Computed values

| formula | space group | system | theory | isotropic Migdal–Eliashberg critical temperature [K] |
|---|---|---|---|---|
| beryllium diboride | No. 186 | - | isotropic Eliashberg theory in r2SCAN | 1.0 |
| Co2NiGe6 | P-3m1 | spin-orbit: if heavy | isotropic Eliashberg theory in r2SCAN | 0.2 |
| Ti8CN7 | No. 225 | - | isotropic Eliashberg theory in r2SCAN | 6.9 |
| Zr2Mo2C3 | No. 166 | - | isotropic Eliashberg theory in r2SCAN | 7.8 |
| Sr2CuGeSi2 | No. 69 | - | isotropic Eliashberg theory in r2SCAN | 0.0 |
| Y2PaRu2 | C2/c | - | isotropic Eliashberg theory in r2SCAN | 10.2 |